Simulation summary

* MgZnS2 [P-4m2], temperature: 300: HSE06 lattice thermal conductivity in its best direction at 300 K by the Boltzmann equation in HSE06 18.69 W/(m K), mean lattice thermal conductivity with one isotope of each element at 300 K by the Boltzmann equation in HSE06 18.41 W/(m K), share of the heat-carrying phonons' scattering that is by four-phonon collisions at 300 K by the Boltzmann equation in HSE06 9.1 %, free path beyond which half of the heat is carried at 300 K by the Boltzmann equation in HSE06 90.1 nm, lattice thermal conductivity along a at 300 K by the Boltzmann equation in HSE06 18.69 W/(m K), lattice thermal conductivity along b at 300 K by the Boltzmann equation in HSE06 18.69 W/(m K)
* AgNiCoO4 [Pna21], temperature: 300: HSE06 lattice thermal conductivity in its best direction at 300 K by the Boltzmann equation in HSE06 52.18 W/(m K), mean lattice thermal conductivity with one isotope of each element at 300 K by the Boltzmann equation in HSE06 38.98 W/(m K), share of the heat-carrying phonons' scattering that is by four-phonon collisions at 300 K by the Boltzmann equation in HSE06 8.9 %, free path beyond which half of the heat is carried at 300 K by the Boltzmann equation in HSE06 44.3 nm, lattice thermal conductivity along a at 300 K by the Boltzmann equation in HSE06 52.18 W/(m K), lattice thermal conductivity along b at 300 K by the Boltzmann equation in HSE06 49.38 W/(m K)
* CuGeAsSe [Pmn21], temperature: 300: HSE06 (remark: without scattering by electrons) lattice thermal conductivity in its best direction at 300 K by the Boltzmann equation in HSE06 9.48 W/(m K), mean lattice thermal conductivity with one isotope of each element at 300 K by the Boltzmann equation in HSE06 8.41 W/(m K), lattice thermal conductivity along a at 300 K by the Boltzmann equation in HSE06 9.48 W/(m K), lattice thermal conductivity along b at 300 K by the Boltzmann equation in HSE06 7.02 W/(m K), lattice thermal conductivity along c at 300 K by the Boltzmann equation in HSE06 8.36 W/(m K)
* Ga2Ge3O9 [Cm], temperature: 300: HSE06 lattice thermal conductivity in its best direction at 300 K by the Boltzmann equation in HSE06 31.57 W/(m K), mean lattice thermal conductivity with one isotope of each element at 300 K by the Boltzmann equation in HSE06 19.45 W/(m K), share of the heat-carrying phonons' scattering that is by four-phonon collisions at 300 K by the Boltzmann equation in HSE06 4.1 %, free path beyond which half of the heat is carried at 300 K by the Boltzmann equation in HSE06 57.1 nm, lattice thermal conductivity along a at 300 K by the Boltzmann equation in HSE06 10.13 W/(m K), lattice thermal conductivity along b at 300 K by the Boltzmann equation in HSE06 31.57 W/(m K)
* CaCo2O4 [P21/m], temperature: 300: HSE06 lattice thermal conductivity in its best direction at 300 K by the Boltzmann equation in HSE06 41.57 W/(m K), mean lattice thermal conductivity with one isotope of each element at 300 K by the Boltzmann equation in HSE06 32.22 W/(m K), share of the heat-carrying phonons' scattering that is by four-phonon collisions at 300 K by the Boltzmann equation in HSE06 3.0 %, free path beyond which half of the heat is carried at 300 K by the Boltzmann equation in HSE06 52.0 nm, lattice thermal conductivity along a at 300 K by the Boltzmann equation in HSE06 41.57 W/(m K), lattice thermal conductivity along b at 300 K by the Boltzmann equation in HSE06 37.81 W/(m K)